DFT results

Compound & Space group & System & Functional & Remark & Result \\
\hline
cubic yttrium scandium oxide YSc3O6 & Ia-3, no. 206 & interstitial Sc (Sc_{i}) & DD-RSH-CAM & - & ZPL energy for hole capture by the +2 charge state 5.43 eV; relaxation energy E_rel (hole capture, initial charge +2) 0.85 eV; mean energy of the phonons coupled to hole capture by a centre of charge +2 73 meV; lower-bound estimate of the Huang–Rhys parameter S for hole trapping in charge state +2 11.7; classical barrier height E_b for nonradiative h⁺ capture at q = +2 6.20 eV; luminescence band maximum for radiative capture of a hole by the defect with charge +2 4.58 eV \\
triclinic ordered Hf0.75Zr0.25O2 & P-1, no. 2 & Al on the Hf site (AlHf), site 2i at 0.22 0.21 0.98 & r2SCAN with HSE06 band edges & - & zero-phonon line for electron capture in charge state 0 4.40 eV; relaxation energy for electron capture in charge state 0 1.22 eV; avg. phonon energy (e⁻ capture at q = 0) 53 meV; lower limit of the Huang-Rhys parameter for electron capture at q = 0 23.2; classical barrier for electron capture by multiphonon emission at a center of charge 0 2.06 eV; free-to-bound emission peak (radiative electron capture, initial q = 0) 3.17 eV \\
GaAl2Sb3 & Cc & Sb on Ga's site & r2SCAN+rVV10 with HSE06 band edges & further charges may be stable & ZPL energy for hole capture by the 0 charge state 0.79 eV; relaxation energy E_rel (hole capture, initial charge 0) 0.10 eV; mean energy of the phonons coupled to hole capture by a centre of charge 0 22 meV; lower-bound estimate of the Huang–Rhys parameter S for hole trapping in charge state 0 4.6; classical barrier height E_b for nonradiative h⁺ capture at q = 0 1.19 eV; luminescence band maximum for radiative capture of a hole by the defect with charge 0 0.69 eV \\
hexagonal molybdenum sulfide MoS2 & P6_3/mmc, no. 194 & F on the S site (FS) & r2SCAN+rVV10 with HSE06 band edges & The perfect crystal gains by a distortion that a defect or a carrier set off in another calculation, so it is probably unstable at 0 K, and these numbers are for the undistorted form & zero-phonon line for electron capture in charge state +1 0.99 eV; relaxation energy for electron capture in charge state +1 0.29 eV; avg. phonon energy (e⁻ capture at q = +1) 27 meV; lower limit of the Huang-Rhys parameter for electron capture at q = +1 10.7; classical barrier for electron capture by multiphonon emission at a center of charge +1 0.41 eV; free-to-bound emission peak (radiative electron capture, initial q = +1) 0.69 eV \\
rock-salt MgO & - & C on the O site (CO) & DD-RSH-CAM & - & ZPL energy for hole capture by the -1 charge state 5.21 eV; relaxation energy E_rel (hole capture, initial charge -1) 1.24 eV; mean energy of the phonons coupled to hole capture by a centre of charge -1 74 meV; lower-bound estimate of the Huang–Rhys parameter S for hole trapping in charge state -1 16.8; classical barrier height E_b for nonradiative h⁺ capture at q = -1 3.19 eV; luminescence band maximum for radiative capture of a hole by the defect with charge -1 3.97 eV \\
Mg2SiO4 & Fd-3m & interstitial Si & r2SCAN with HSE06 band edges & further charges may be stable & ZPL energy for hole capture by the +1 charge state 4.25 eV; relaxation energy E_rel (hole capture, initial charge +1) 1.25 eV; mean energy of the phonons coupled to hole capture by a centre of charge +1 87 meV; luminescence band maximum for radiative capture of a hole by the defect with charge +1 3.00 eV; full width at half maximum of the emission band at 300 K for hole capture at charge +1 0.80 eV \\
monoclinic RbTmP4O12 & P2_1/c, no. 14 & Mg on the Tm site (MgTm) & r2SCAN with HSE06 band edges & further charges may be stable & zero-phonon line for electron capture in charge state 0 5.52 eV; relaxation energy for electron capture in charge state 0 1.88 eV; avg. phonon energy (e⁻ capture at q = 0) 86 meV; lower limit of the Huang-Rhys parameter for electron capture at q = 0 21.8; classical barrier for electron capture by multiphonon emission at a center of charge 0 1.76 eV; free-to-bound emission peak (radiative electron capture, initial q = 0) 3.64 eV \\
orthorhombic bismuth scandium oxide BiScO4 & Cmmm, no. 65 & interstitial Bi (Bi_{i}) & r2SCAN with HSE06 band edges & - & zero-phonon line for electron capture in charge state +4 0.88 eV; relaxation energy for electron capture in charge state +4 0.41 eV; avg. phonon energy (e⁻ capture at q = +4) 44 meV; lower limit of the Huang-Rhys parameter for electron capture at q = +4 9.3; classical barrier for electron capture by multiphonon emission at a center of charge +4 0.14 eV; free-to-bound emission peak (radiative electron capture, initial q = +4) 0.47 eV \\
rhombohedral ordered ZnSe0.25S0.75 & R3m, no. 160 & interstitial S (S_{i}) & r2SCAN with HSE06 band edges & - & zero-phonon line for electron capture in charge state +1 2.53 eV; relaxation energy for electron capture in charge state +1 0.34 eV; avg. phonon energy (e⁻ capture at q = +1) 33 meV; lower limit of the Huang-Rhys parameter for electron capture at q = +1 10.4; classical barrier for electron capture by multiphonon emission at a center of charge +1 3.48 eV; free-to-bound emission peak (radiative electron capture, initial q = +1) 2.19 eV \\
monoclinic Sr2Bi2O2Se3 & C2/m, no. 12 & O-on-Se antisite (OSe), site 4i at 0.37 0 0.29 & r2SCAN with HSE06 band edges & further charges may be stable & ZPL energy for hole capture by the -2 charge state 1.10 eV; relaxation energy E_rel (hole capture, initial charge -2) 0.52 eV; mean energy of the phonons coupled to hole capture by a centre of charge -2 23 meV; lower-bound estimate of the Huang–Rhys parameter S for hole trapping in charge state -2 23.0; classical barrier height E_b for nonradiative h⁺ capture at q = -2 0.16 eV; luminescence band maximum for radiative capture of a hole by the defect with charge -2 0.58 eV \\
CaTiTeO6 & P312 & O vacancy & r2SCAN with HSE06 band edges & further charges may be stable & zero-phonon line for electron capture in charge state +1 2.20 eV; relaxation energy for electron capture in charge state +1 1.22 eV; avg. phonon energy (e⁻ capture at q = +1) 59 meV; lower limit of the Huang-Rhys parameter for electron capture at q = +1 20.6; classical barrier for electron capture by multiphonon emission at a center of charge +1 0.20 eV; free-to-bound emission peak (radiative electron capture, initial q = +1) 0.98 eV \\
Cu6NbVTe8 & P-42m & V vacancy & r2SCAN+rVV10 with HSE06 band edges & further charges may be stable & zero-phonon line for electron capture in charge state 0 0.68 eV; relaxation energy for electron capture in charge state 0 0.05 eV; free-to-bound emission peak (radiative electron capture, initial q = 0) 0.63 eV; 300 K emission peak width (FWHM) for capture of a CBM electron by the 0 charge state 0.11 eV \\
cubic ordered In0.25Al0.75P & P-43m, no. 215 & Al-site vacancy (VAl) & r2SCAN with HSE06 band edges & - & ZPL energy for hole capture by the -2 charge state 1.35 eV; relaxation energy E_rel (hole capture, initial charge -2) 0.11 eV; luminescence band maximum for radiative capture of a hole by the defect with charge -2 1.24 eV; full width at half maximum of the emission band at 300 K for hole capture at charge -2 0.18 eV \\
triclinic bismuth tantalum oxide Bi7Ta3O18 & P1, no. 1 & Co on the Ta site (CoTa), site 1a at 0.19 0.84 0.19 & r2SCAN with HSE06 band edges & further charges may be stable & zero-phonon line for electron capture in charge state -1 2.75 eV; relaxation energy for electron capture in charge state -1 0.54 eV; avg. phonon energy (e⁻ capture at q = -1) 69 meV; lower limit of the Huang-Rhys parameter for electron capture at q = -1 7.8; classical barrier for electron capture by multiphonon emission at a center of charge -1 2.27 eV; free-to-bound emission peak (radiative electron capture, initial q = -1) 2.21 eV \\
zinc-blende ZnSe & - & W on the Zn site (WZn) & DD-RSH-CAM & - & zero-phonon line for electron capture in charge state +2 1.65 eV; relaxation energy for electron capture in charge state +2 0.40 eV; avg. phonon energy (e⁻ capture at q = +2) 22 meV; lower limit of the Huang-Rhys parameter for electron capture at q = +2 18.2; classical barrier for electron capture by multiphonon emission at a center of charge +2 0.96 eV; free-to-bound emission peak (radiative electron capture, initial q = +2) 1.24 eV \\
HfZrO4 & Cmmm & Ge on Zr's site & HSE06 & - & zero-phonon line for electron capture in charge state +1 4.81 eV; relaxation energy for electron capture in charge state +1 1.52 eV; avg. phonon energy (e⁻ capture at q = +1) 50 meV; lower limit of the Huang-Rhys parameter for electron capture at q = +1 30.3; classical barrier for electron capture by multiphonon emission at a center of charge +1 1.77 eV; free-to-bound emission peak (radiative electron capture, initial q = +1) 3.29 eV \\
δ-GeS2 & - & interstitial S (S_{i}) & r2SCAN+rVV10 with HSE06 band edges & further charges may be stable & zero-phonon line for electron capture in charge state +1 2.77 eV; relaxation energy for electron capture in charge state +1 0.22 eV; avg. phonon energy (e⁻ capture at q = +1) 39 meV; lower limit of the Huang-Rhys parameter for electron capture at q = +1 5.7; classical barrier for electron capture by multiphonon emission at a center of charge +1 7.43 eV; free-to-bound emission peak (radiative electron capture, initial q = +1) 2.55 eV \\
Rb2Li2SiO4 & P-1 & interstitial O & r2SCAN with HSE06 band edges & - & ZPL energy for hole capture by the -1 charge state 3.36 eV; relaxation energy E_rel (hole capture, initial charge -1) 2.58 eV \\
monoclinic Zn3SeS2 & Cc, no. 9 & Ni on the Zn site (NiZn), site 4a at 0.02 0.41 0.01 & r2SCAN with HSE06 band edges & - & ZPL energy for hole capture by the -1 charge state 2.11 eV; relaxation energy E_rel (hole capture, initial charge -1) 0.23 eV; mean energy of the phonons coupled to hole capture by a centre of charge -1 25 meV; lower-bound estimate of the Huang–Rhys parameter S for hole trapping in charge state -1 9.4; classical barrier height E_b for nonradiative h⁺ capture at q = -1 3.81 eV; luminescence band maximum for radiative capture of a hole by the defect with charge -1 1.88 eV \\
2H-SiC & P6_3mc, no. 186 & interstitial Si (Si_{i}) & r2SCAN with HSE06 band edges & - & ZPL energy for hole capture by the 0 charge state 2.16 eV; relaxation energy E_rel (hole capture, initial charge 0) 0.70 eV; luminescence band maximum for radiative capture of a hole by the defect with charge 0 1.46 eV; full width at half maximum of the emission band at 300 K for hole capture at charge 0 0.52 eV \\
β-K2CO3 & - & O-site vacancy (VO), site 8f at 0.17 0.4 0.69 & r2SCAN with HSE06 band edges & further charges may be stable & zero-phonon line for electron capture in charge state +1 3.51 eV; relaxation energy for electron capture in charge state +1 1.60 eV; avg. phonon energy (e⁻ capture at q = +1) 102 meV; classical barrier for electron capture by multiphonon emission at a center of charge +1 0.58 eV; free-to-bound emission peak (radiative electron capture, initial q = +1) 1.92 eV; 300 K emission peak width (FWHM) for capture of a CBM electron by the +1 charge state 0.97 eV \\
monoclinic Sc2GeTe4 & C2/m, no. 12 & As on the Ge site (AsGe) & r2SCAN+rVV10 with HSE06 band edges & further charges may be stable & ZPL energy for hole capture by the -1 charge state 0.48 eV; relaxation energy E_rel (hole capture, initial charge -1) 0.20 eV; mean energy of the phonons coupled to hole capture by a centre of charge -1 25 meV; lower-bound estimate of the Huang–Rhys parameter S for hole trapping in charge state -1 7.9; classical barrier height E_b for nonradiative h⁺ capture at q = -1 0.10 eV; luminescence band maximum for radiative capture of a hole by the defect with charge -1 0.29 eV \\
scheelite-type ScVO4 & - & interstitial Sc (Sc_{i}) & r2SCAN with HSE06 band edges & - & ZPL energy for hole capture by the +2 charge state 2.00 eV; relaxation energy E_rel (hole capture, initial charge +2) 0.85 eV; mean energy of the phonons coupled to hole capture by a centre of charge +2 71 meV; lower-bound estimate of the Huang–Rhys parameter S for hole trapping in charge state +2 12.0; luminescence band maximum for radiative capture of a hole by the defect with charge +2 1.15 eV \\
yavapaiite-type BaGe(PO4)2 & C2/m, no. 12 & O-site vacancy (VO), site 4i at 0.32 0 0.88 & r2SCAN with HSE06 band edges & further charges may be stable & zero-phonon line for electron capture in charge state +2 3.50 eV; relaxation energy for electron capture in charge state +2 2.67 eV; avg. phonon energy (e⁻ capture at q = +2) 38 meV; lower limit of the Huang-Rhys parameter for electron capture at q = +2 70.9; classical barrier for electron capture by multiphonon emission at a center of charge +2 0.06 eV \\
orthorhombic calcium titanium oxide Ca2TiO4 & Pnma, no. 62 & Ca-on-Ti antisite (CaTi) & r2SCAN with HSE06 band edges & further charges may be stable & zero-phonon line for electron capture in charge state -1 2.99 eV; relaxation energy for electron capture in charge state -1 0.97 eV; avg. phonon energy (e⁻ capture at q = -1) 52 meV; lower limit of the Huang-Rhys parameter for electron capture at q = -1 18.6; classical barrier for electron capture by multiphonon emission at a center of charge -1 1.06 eV; free-to-bound emission peak (radiative electron capture, initial q = -1) 2.02 eV \\
ZnAu2F8 & P21/c & Zn vacancy & r2SCAN with HSE06 band edges & further charges may be stable & zero-phonon line for electron capture in charge state -1 1.42 eV; relaxation energy for electron capture in charge state -1 0.60 eV; avg. phonon energy (e⁻ capture at q = -1) 61 meV; lower limit of the Huang-Rhys parameter for electron capture at q = -1 9.9; classical barrier for electron capture by multiphonon emission at a center of charge -1 0.27 eV; free-to-bound emission peak (radiative electron capture, initial q = -1) 0.81 eV \\
Zn3BeTe4 & P-43m & interstitial Zn & r2SCAN+rVV10 with HSE06 band edges & further charges may be stable & zero-phonon line for electron capture in charge state +1 1.44 eV; relaxation energy for electron capture in charge state +1 0.22 eV; avg. phonon energy (e⁻ capture at q = +1) 19 meV; lower limit of the Huang-Rhys parameter for electron capture at q = +1 11.5; classical barrier for electron capture by multiphonon emission at a center of charge +1 1.66 eV; free-to-bound emission peak (radiative electron capture, initial q = +1) 1.22 eV \\
monoclinic Li2In2SiSe6 & Cc, no. 9 & interstitial H (H_{i}) & r2SCAN+rVV10 with HSE06 band edges & - & ZPL energy for hole capture by the -1 charge state 1.83 eV; relaxation energy E_rel (hole capture, initial charge -1) 0.55 eV; mean energy of the phonons coupled to hole capture by a centre of charge -1 21 meV; lower-bound estimate of the Huang–Rhys parameter S for hole trapping in charge state -1 26.1; classical barrier height E_b for nonradiative h⁺ capture at q = -1 0.74 eV; luminescence band maximum for radiative capture of a hole by the defect with charge -1 1.28 eV \\
rhombohedral SbI3 & R-3 & interstitial Li & r2SCAN+rVV10 with HSE06 band edges & further charges may be stable & ZPL energy for hole capture by the 0 charge state 2.00 eV; relaxation energy E_rel (hole capture, initial charge 0) 0.69 eV; mean energy of the phonons coupled to hole capture by a centre of charge 0 10 meV; lower-bound estimate of the Huang–Rhys parameter S for hole trapping in charge state 0 67.7; classical barrier height E_b for nonradiative h⁺ capture at q = 0 0.62 eV; luminescence band maximum for radiative capture of a hole by the defect with charge 0 1.31 eV \\
MgGeAs2 & I-42d & Ge on Mg's site & DD-RSH-CAM & - & ZPL energy for hole capture by the +1 charge state 0.93 eV; relaxation energy E_rel (hole capture, initial charge +1) 0.27 eV; mean energy of the phonons coupled to hole capture by a centre of charge +1 22 meV; lower-bound estimate of the Huang–Rhys parameter S for hole trapping in charge state +1 11.9; classical barrier height E_b for nonradiative h⁺ capture at q = +1 0.42 eV; luminescence band maximum for radiative capture of a hole by the defect with charge +1 0.67 eV \\
orthorhombic BaZn2Si2O7 & Cmcm, no. 63 & Li on the Zn site (LiZn) & r2SCAN with HSE06 band edges & further charges may be stable & zero-phonon line for electron capture in charge state 0 3.82 eV; relaxation energy for electron capture in charge state 0 1.30 eV; avg. phonon energy (e⁻ capture at q = 0) 74 meV; lower limit of the Huang-Rhys parameter for electron capture at q = 0 17.6; classical barrier for electron capture by multiphonon emission at a center of charge 0 1.22 eV; free-to-bound emission peak (radiative electron capture, initial q = 0) 2.52 eV \\
rhombohedral Bi6TeO12 & R-3, no. 148 & N on the O site (NO), site 18f at 0.04 0.17 0.88 & r2SCAN+rVV10 with HSE06 band edges & - & zero-phonon line for electron capture in charge state 0 2.33 eV; relaxation energy for electron capture in charge state 0 0.77 eV; avg. phonon energy (e⁻ capture at q = 0) 49 meV; lower limit of the Huang-Rhys parameter for electron capture at q = 0 15.7; classical barrier for electron capture by multiphonon emission at a center of charge 0 0.80 eV; free-to-bound emission peak (radiative electron capture, initial q = 0) 1.56 eV \\